First-principles data

- MnGa2Se4 (space group I-4): DFT-r2SCAN mean on site force constant (Mn) 100 N/m, mean on site force constant (Ga) 154 N/m, mean on site force constant (Se) 126 N/m
- Ca3(BO3)As (space group P63/mmc): DFT-r2SCAN (remark: without LO-TO splitting) highest zone-center phonon frequency 1299 cm-1
- K2SO4 (space group Pnma): r2SCAN, with faces that a learned potential relaxed and DFT didn't formation energy of a 5 nm particle, from slabs that a learned potential relaxed and DFT didn't -1.998 eV per atom
- Ca3Cu6Sn5 (space group Immm): DFT-r2SCAN absorption of a small sphere in water (400 to 700 nm) 17 μm²/μm³, absorption of a small sphere in water (700 to 1350 nm) 5.3 μm²/μm³
- FeCr(PO4)2 (space group R3): DFT-HSE06 calculated band gap 3.57 eV
- MnSbSe2I (space group C2/m): DFT-HSE06 calculated least direct gap 1.90 eV, calculated band gap with spin-orbit coupling 1.71 eV
- Cu2HgSiSe4 (space group I-42m), under biaxial strain of -4.5% in the (001) plane: PET-OMAD-S (machine-learned potential) lowest optical phonon at the zone centre (negative if imaginary) 29.09 cm⁻¹
- Na6MnS4 (space group P63mc): DFT-r2SCAN formation energy -1.27 eV/atom
- La4AsTe3(10-10) slab (space group R-3m), 3.8 Å thick layer: rev-vdW-DF2 (remark: doubtful: it includes the strain energy of another functional's geometry) surface energy 0.97 J/m2
- Al3GaC2O2 (space group Fmm2), +0.8% uniaxial strain along [010]: DFT-PBEsol lowest optical phonon at the zone centre (negative if imaginary) 166.0 cm⁻¹
- Al6NP4As (space group P3m1), at a pressure of 6 GPa: DFT-HSE06 onset of strong absorption (10 per μm) 4.282 eV, reflectance at 589 nm 22.47 %, refractive index at 589 nm 2.802, extinction coefficient at 589 nm 0.036, refractive index at 193 nm 2.574, extinction coefficient at 193 nm 3.156
- RhAuCd2 (space group P4/mmm): DFT-r2SCAN formation energy -0.24 eV/atom
- melt-quenched amorphous SiAlTiBOx (Si:Al:Ti:B = 40:31:19:10): r2SCAN+rVV10 (remark: a learned potential made the glass; this method failed its lab check; its conductivities tend to be low) Allen-Feldman thermal conductivity (600 K) 1.15 W/(m K)
- BaxCa1−xHfO3 (x = 0.5)/PbZrO3 on a (001) LaInO3 substrate: a dielectric-dependent hybrid + SOC (remark: this method failed a lab check: barrier for electrons) electron barrier from the first layer into the second -1.346 eV
- SrSnV2O8 (space group C2/c), silicon incorporated on the vanadium sublattice: r2SCAN with HSE06 band edges transition level below conduction band (+1/0) 4.49 eV, transition level above valence band (0/-1) 1.68 eV, transition level below conduction band (0/-1) 3.18 eV
- Cs3Tl2AgBr9 (space group P-3m1): r2SCAN+rVV10 permittivity at 633 nm (ε1) 2.8, permittivity at 633 nm (ε2) 4.8
- NdRu3B2 (space group P6/mmm): DFT-r2SCAN absorption of a small sphere in water (400 to 700 nm) 16 μm²/μm³, absorption of a small sphere in water (700 to 1350 nm) 5.1 μm²/μm³
- YInS3 (space group P21/m), electrons as charge carriers: r2SCAN + SOC Seebeck coefficient at 900 K (doping 1e+18 per cm³) -626 μV/K, Seebeck coefficient at 900 K (doping 1e+19 per cm³) -428 μV/K, Seebeck coefficient at 900 K (doping 1e+20 per cm³) -236 μV/K, Seebeck coefficient at 900 K (doping 1e+21 per cm³) -95 μV/K
- Ba2InO3Br (space group P4/nmm): DFT-r2SCAN electron Frohlich coupling 2.47, electron polaron binding 91 meV, electron polaron mass 0.60 m_e, hole Frohlich coupling 4.51, hole polaron binding 171 meV, mean longitudinal polar phonon 36 meV
- MgY2Pd3 (space group P4/mmm): PET-OMat-S (machine-learned potential) lowest optical phonon at the zone centre (negative if imaginary) 65.53 cm⁻¹
- WSi2 (110)/monolayer antimonene: r2SCAN+rVV10 (remark: the sheet didn't stay whole) unrelaxed work of separation 1.77 J/m², spacing 2.60 Å, work function of the contact 4.27 eV
- Fe2C2N3H3F5 (space group C2/c): DFT-r2SCAN shear modulus 26.3 GPa, Young's modulus 69.0 GPa, Poisson ratio 0.31, density 2.85 g/cm³, hydrostatic bulk modulus 59.7 GPa, universal anisotropy index 0.68
- Cs2KMn(CN)6 (space group P21/c): DFT-HSE06 calculated band gap 2.66 eV
- Ba4Rh3O10 (space group P21/c): DFT-r2SCAN states at the Fermi level per eV per atom of its element (Ba 5d) 0.037, states at the Fermi level per eV per atom of its element (Rh 4d) 0.74, states at the Fermi level per eV per atom of its element (O 2p) 0.19
- alpha-V2O5 (space group Pmmn), Co on V's site: r2SCAN+rVV10 with HSE06 band edges (remark: further charges may be stable) transition level above valence band (+4/+3) 0.65 eV, transition level below conduction band (+4/+3) 2.61 eV, transition level above valence band (+3/+2) 1.33 eV, transition level below conduction band (+3/+2) 1.93 eV, transition level above valence band (+2/0) 1.66 eV, transition level below conduction band (+2/0) 1.60 eV
- CaMg2Bi2 (space group P-3m1): r2SCAN+rVV10 and r2SCAN strongest Raman line 88 cm-1, strongest Raman line percent of area 56, strongest Raman line efficiency 3500 ×10⁻⁹ per cm per sr, total Raman efficiency 6300 ×10⁻⁹ per cm per sr, mean electronic permittivity 10.77
- ZnNiF4 (space group P-1): r2SCAN+U bulk over shear modulus 2.53, longitudinal sound speed 5.22 km/s, transverse sound speed 2.66 km/s, mean sound speed 2.98 km/s, Debye temperature 396 K, minimum lattice thermal conductivity 1.2 W/(m K)
- Sc3Au2Ga (space group P4/mmm): DFT-r2SCAN mean Bader charge (Sc) 1.58 e, mean Bader charge (Au) -1.69 e, mean Bader charge (Ga) -1.35 e
- Eu3Pt4Al4 (space group Cmcm): PBE+U net magnetic moment 1.96 μB/atom
- Ti2RuNi2Si5 (space group P4/mmm): PET-OMat-S (machine-learned potential) lowest optical phonon at the zone centre (negative if imaginary) 61.86 cm⁻¹
- LiCu3O2 (space group Ibam): r2SCAN shifted to the HSE06 gap calculated onset above band gap 0.32 eV, onset of direct absorption at 10 per μm 2.83 eV, direct absorption at 589 nm 0.62 per μm, efficiency of an ideal solar cell 0.5 μm thick by direct absorption 16.1 %
- ZnxMg1−xGeAs2 (x = 0.375) (space group I-42d), random-alloy phase: DFT-HSE06 calculated band gap 1.28 eV